Computed values

Crystal, Space group, Theory, Reuss bulk modulus at room temperature from a machine-learning interatomic potential [GPa]
cubic OsTaSb, "F-43m, No. 216", "PET-OMAD, Reuss's bound at 300 K (on a structure that the potential relaxed and DFT didn't)", 187
orthorhombic Ga3MgEr, "Cmcm, No. 63", "a learned potential, Reuss's bound at 300 K, on a structure that the potential relaxed and DFT didn't", 60.7
Cu3Si5P8, C2, "a learned potential, Reuss's bound at 300 K, on a structure that the potential relaxed and DFT didn't", 103.4
cubic AlAuZr, "F-43m, No. 216", "PET-OMAD, Reuss's bound at 300 K (on a structure that the potential relaxed and DFT didn't)", 123
tetragonal GaNb5Sb2, "I4/mcm, No. 140", "a learned potential, Reuss's bound at 300 K, on a structure that the potential relaxed and DFT didn't", 168.4
tetragonal PdSrLi, "P4/nmm, No. 129", "PET-OMAD, Reuss's bound at 300 K (on a structure that the potential relaxed and DFT didn't)", 30
La2Pd3Ge5, Ibam, "a learned potential, Reuss's bound at 300 K, on a structure that the potential relaxed and DFT didn't", 109.3
ThRuPN, P4/nmm, "PET-MAD, Reuss's bound at 300 K (on a structure that the potential relaxed and DFT didn't)", 101